Simulation summary

Ni7P3 in R-3, No. 148 / r²SCAN / R(450 nm): 43 % / R(550 nm): 48 % / R(633 nm): 55 % / R(650 nm): 56 %
Nb2RhCu in P4/mmm, No. 123 / r²SCAN / R(450 nm): 51 % / R(550 nm): 65 % / R(633 nm): 73 % / R(650 nm): 73 %
Ca3RhZn8 in R3m, No. 160 / r²SCAN / R(450 nm): 57 % / R(550 nm): 61 % / R(633 nm): 61 % / R(650 nm): 60 %
Pd6Ag5Zn in Cmmm, No. 65 / r²SCAN / R(450 nm): 51 % / R(550 nm): 57 % / R(633 nm): 58 % / R(650 nm): 57 %
ZnIn14Ga in Cmmm, No. 65 / r²SCAN / R(450 nm): 91 % / R(550 nm): 90 % / R(633 nm): 90 % / R(650 nm): 90 %
La5CO4 in I4/m, No. 87 / r²SCAN / R(450 nm): 14 % / R(550 nm): 30 % / R(633 nm): 37 % / R(650 nm): 41 %
SrYMgIn in P4mm / r²SCAN / R(450 nm): 54 % / R(550 nm): 55 % / R(633 nm): 58 % / R(650 nm): 58 %
Sc3Ni2 in R-3, No. 148 / r²SCAN / R(450 nm): 49 % / R(550 nm): 54 % / R(633 nm): 56 % / R(650 nm): 56 %
MgPdCuAu in Pmmm, No. 47 / r²SCAN / R(450 nm): 54 % / R(550 nm): 61 % / R(633 nm): 70 % / R(650 nm): 71 %
Mg4Sn5 in I4/mmm, No. 139 / r²SCAN / R(450 nm): 82 % / R(550 nm): 84 % / R(633 nm): 86 % / R(650 nm): 86 %
CoZn in P4/nmm, No. 129 / r²SCAN / R(450 nm): 53 % / R(550 nm): 57 % / R(633 nm): 59 % / R(650 nm): 61 %
Hf3Mo3AsP2 in P-62m / r²SCAN / R(450 nm): 48 % / R(550 nm): 54 % / R(633 nm): 52 % / R(650 nm): 51 %